formula & space group & method & remark & total magnetic moment per formula unit [μB] \\
\hline
MoZn3 & Pm-3m & PBEsol & - & 0.00 \\
Ag$_3$ReO$_5$ & P-3, #147 & r2SCAN & - & 0.00 \\
ScMnGa & P4/nmm, #129 & r2SCAN & - & 0.00 \\
CaCo2PAs & I4mm & PBEsol & - & 1.12 \\
KCrF$_3$ & P4/mmm, #123 & r²SCAN+U & - & 0.00 \\
SrMg$_5$In$_2$ & Immm, #71 & r2SCAN & - & 0.00 \\
Na$_2$MnO$_3$ & C2/m, #12 & optB86b-vdW & not the ground state & 3.0 \\
KBaI3 & Pnma & r²SCAN+rVV10 & - & 0.00 \\
Cu3Zn2Ga3S8 & P-4 & r2SCAN & - & 0.00 \\
Cu3Au3Ta2Se8 & C222 & HSE06 & - & 0.00 \\
Sr$_{11}$Ta$_3$O$_{18}$ & C2/c, #15 & r²SCANh & - & 0.00 \\
Bi$_6$MgNb$_3$O$_{18}$ & P1, #1 & r2SCAN & - & 1.00 \\
Ba4Zr3TiO12 & I4mm & r2SCAN & - & 0.00 \\
Ca2InTaO6 & P21/c & r2SCAN & - & 0.00 \\
Sc$_3$AsTe & P4/nmm, #129 & r2SCAN & the magnetic order is undecided & 0.33 \\
Fe$_2$O$_3$(OH) & C2/m, #12 & r²SCAN+rVV10 & - & 0.00 \\
LaZnGa & P6$_3$/mmc, #194 & r2SCAN & - & 0.00 \\
Al4Ge7Si2As3 & P-4m2 & PBEsol & - & 0.00 \\
Ni$_2$FeO$_4$ & Fd-3m, #227 & r2SCAN & - & 2.00 \\
cubic perovskite SrFeO$_3$ & - & r2SCAN & - & 3.93 \\
Fe$_2$As$_2$O$_7$ & C2/m, #12 & PBEsol & another spin order may be lower & 8.04 \\
Th$_4$AlSn & I422, #97 & r2SCAN & - & 0.00 \\
K$_2$Co$_3$SnF$_{12}$ & R-3m, #166 & r2SCAN & another spin order may be lower & 3.04 \\
FeCuSb$_2$O$_6$ & R3, #146 & WC & another spin order may be lower & 4.94 \\
Mn3CuIn10 & P63/mmc & PBE & - & 0.00 \\
PbSeO$_3$ & P2$_1$/c, #14 & PBE & - & 0.00 \\
AuV2O6 & Ibam & r²SCAN+U & - & 0.00 \\
Sr$_2$VO(PO$_4$)$_2$ & Cc, #9 & r²SCAN+U & - & 1.00 \\
Co$_2$SiWO$_7$ & Cm, #8 & B3LYP & another spin order may be lower & 6.00 \\
Sc$_2$IrCo & P4/mmm, #123 & PBEsol+SOC & - & 0.24 \\
Mg9Si2Te12 & P-31m & r²SCAN+rVV10 & - & 0.00 \\
PtSi$_2$ & Fm-3m, #225 & r2SCAN & - & 0.00 \\